First-principles data

PtSSe [C2/m, no. 12] / r²SCAN+rVV10 / heat of formation -0.43 eV atom⁻¹
Y0.5La0.5ScO3/Ba0.5Sr0.5Zr0.5Ge0.5O3 heterojunction on Y0.5La0.5ScO3(001) / a dielectric-dependent hybrid + spin-orbit coupling (remark: this method failed a lab check: barrier for electrons) / band offset CBM(second layer) − CBM(first layer) -0.315 eV
L12 TiNi3 [Pm-3m] / HSE12s (remark: without LO-TO splitting) / maximum zone-center phonon frequency (no LO-TO splitting) 277 cm^-1
Ca₃S₂Se [P3̄m1, no. 164], (101̄0)-plane biaxial strain: -2.4% / r2SCAN / computed band gap 2.43 eV
S₃Sn₂ [P2₁/m, no. 11], temperature: 300 K / r²SCAN+rVV10 / size of cubic forces relative to harmonic forces in per cent for classical thermal motion 18 / percentage of the inverse lifetime of heat-carrying phonons due to four-phonon collisions 9 / percentage contribution of tunneling to thermal conductivity 7
AsNi₂PSr₂ [P6̄m2, no. 187] / r2SCAN / average interband contribution to Im(ε) in the 800–2500 nm range 15
AlH₈LiN₄ [P2₁/c, no. 14], point defect Al_Li / r²SCAN+rVV10 with HSE06 band edges (remark: further charges may be stable) / double donor level (2+/+) above E_v 3.25 eV / double donor level (2+/+) below E_c 1.76 eV / donor level (+/0) above E_v 3.88 eV / donor level (+/0) below E_c 1.12 eV
amorphous O₀.₆Sc₀.₄, point defect Ge_Sc, site-averaged / HSE06 (remark: this method missed its lab check; a learned potential made the glass) / vertical (Franck–Condon) 0 → +1 transition level above the VBM 2.04 eV / vertical transition level (0 → +1), depth below the conduction band minimum 3.45 eV / vertical (Franck–Condon) 0 → -1 transition level above the VBM 4.70 eV / vertical transition level (0 → -1), depth below the conduction band minimum 0.79 eV / vertical (Franck–Condon) -1 → 0 transition level above the VBM 1.38 eV / vertical transition level (-1 → 0), depth below the conduction band minimum 4.10 eV
SrGaWO5 [C2/c] / r²SCAN+U / computed direct-gap volume deformation potential a_V 0.00 eV / logarithmic volume derivative of the magnetic moment 0.04 / B 115 GPa
GaSe2 [P1] / HSE06 / computed E_g^dir 1.510 eV
beta-SnSe [Cmcm], holes / HSE06 + spin-orbit coupling / 900 K Seebeck coefficient when doped to 1e+18 carriers per cubic centimeter 144 μV K⁻¹ / 900 K Seebeck coefficient when doped to 1e+19 carriers per cubic centimeter 335 μV K⁻¹ / 900 K Seebeck coefficient when doped to 1e+20 carriers per cubic centimeter 201 μV K⁻¹ / 900 K Seebeck coefficient when doped to 1e+21 carriers per cubic centimeter 78 μV K⁻¹
(101̄1) CeKS₂ surface [R3̄m, no. 166], outermost layer half a plane of K, subsurface S / r²SCAN+rVV10 / occupied surface-state energy relative to the VBM 0.18 eV / scalar surface stress ½ Tr f (positive if tensile) 0.2 N/m